Calculated properties

cubic ordered V3Sn0.5Ge0.5 [Pm-3] was studied in r2SCAN, where its magnetisation equals 0.087 T and its spin polarisation at Fermi level equals -26 %.
Cd2HgZnTe4 [P-4m2] was studied in GLLB-SC, where its hole mass (harmonic mean over directions) equals 0.145 m_e.
Neutral indium on the arsenic site (InAs) (next to 4 In) in monoclinic In7GaP6As2 [Pm] (32-atom supercell, elemental reference states) was studied in AM05 (remark: doubtful: it includes the strain energy of another functional's geometry), where its formation energy equals 2.2 eV.
Within r2SCAN, cubic Mn4GeSe8 [F-43m] is found to have a states at the Fermi level per eV per atom of its element (Mn 3d) of 0.29, a states at the Fermi level per eV per atom of its element (Ge 4s) of 0.17, a states at the Fermi level per eV per atom of its element (Ge 4p) of 0.12 and a states at the Fermi level per eV per atom of its element (Se 4p) of 0.36.
Within r2SCAN, CsK2BO3 [Pmmn] is found to have a volume of 18 Å³ per atom.
Within r2SCAN, rhombohedral Sr24V15O60(AsO4) [R3m] is found to have a net magnetic moment of 0.0 μB per atom.
Gallium on the yttrium site (GaY) in orthorhombic perovskite YGaO3 was studied in r2SCAN with HSE06 band edges (remark: further charges may be stable), where its transition level above valence band (+1/0) equals 0.76 eV, its transition level below conduction band (+1/0) equals 5.06 eV, its transition level above valence band (0/-2) equals 4.75 eV and its transition level below conduction band (0/-2) equals 1.07 eV.
trigonal TiNb2Mo2N5 [P3m1] was studied in PBEsol (remark: without LO-TO splitting), where its highest zone-center phonon frequency equals 612 cm⁻¹.
rhombohedral CsScTeSe [R3m] was studied in r2SCAN+rVV10, where its mean electron effective mass equals 0.67 electron masses.
tetragonal CuMg30TiO32 [P4/mmm] was studied in r2SCAN+U, where its site moments (Ti) equals 0.68 μB.
Within r2SCAN, rhombohedral Ti5Sn2N3 [R-3m] is found to have a shear modulus of 87.5 GPa, a Young's modulus of 223 GPa, a Poisson ratio of 0.27, a density of 6.48 g/cm³, a hydrostatic bulk modulus of 163 GPa and a universal anisotropy index of 0.21.
trigonal AgPt2Se3 [P-3m1] was studied in r2SCAN, where its electron density of states mass equals 0.73 m_e, its effective density of conduction states at 300 K equals 1.6e+19 per cm³, its distance to the next conduction band equals 1.19 eV, its hole mass equals 1.0 m_e, its hole density of states mass equals 3.7 m_e and its effective density of valence states at 300 K equals 1.8e+20 per cm³.
tetragonal TiNi2Zn [P4/mmm] was studied in HSE06, where its density of states within about 0.2 eV of the Fermi level equals 0.528 states/eV per atom and its mean Fermi velocity equals 4.720 10⁵ m/s.
Within a fit to the RPA's screening (on r2SCAN's bands), La4As2O4S5 [P1] is found to have an inverse range of the screening of 1.30 Å⁻¹.
Within LDA, Sc6AsN5 [P31m] (remark: doubtful: it relaxed to a cell whose proportions differ from the given one's by over 8%) is found to have a hole mass (harmonic mean over directions) of 0.670 m_e.
rhombohedral K4MgU3N8 [R-3m] was studied in r2SCAN, where its field gradient Vzz (Mg) equals 1.19 ×10²¹ V/m², its field gradient's asymmetry (Mg) equals 0.00, its quadrupole coupling size (Mg) equals 5.71 MHz, its highest NQR line (Mg) equals 1.71 MHz, its field gradient Vzz (U) equals 77.9 ×10²¹ V/m² and its field gradient's asymmetry (U) equals 0.68.